crystal; symmetry; case; experiment; theory; result
AlNi intermetallic; R3̄m; -; AlNi (CsCl structure, Pm-3m): band gap 0 eV (metallic, no gap); r2SCAN; theoretical band gap 0.0 eV
LiVWO6; Ama2; -; -; PBE; "density 1.69 g/cm³; energy above competing phases 58 meV/atom; cohesive energy 6.03 eV/atom"
LiFeSiO₄; Pc; -; -; PBE; volume 13 Å³ per atom
ScZrCoPt; F-43m; -; -; r2SCAN; energy of formation -0.7 eV per atom
lead lanthanum selenide PbLa₂Se₄; I4̄2d; -; -; HSE06; net moment 0.0 μB per atom
sodium calcium iridium arsenide NaCaIr₂As₂; P2₁; NSP calculation; -; r2SCAN; "density 7.86 g/cm³; cohesive energy 4.43 eV/atom; states at Fermi level 0.34 per eV per atom"
vanadium titanium silicide VTiSi₄; F222; -; -; PET-OMat-S (machine-learned potential); lowest optical phonon at the zone centre (negative if imaginary) 190.8 cm⁻¹
strontium niobium fluoride SrNbF₆; Fm3̄m; -; -; r2SCAN; "density 2.87 g/cm³; energy above competing phases 65 meV/atom; cohesive energy 5.30 eV/atom"